DFT results

We ran r2SCAN, against HSE06's band edges on a Zn interstitial (Zn<sub>i</sub>) in tetragonal zirconium oxide and found that its position of the defect's donor level below E<sub>CBM</sub> is 0.78 eV and its deepest defect level measured from the nearest band edge is 0.78 eV.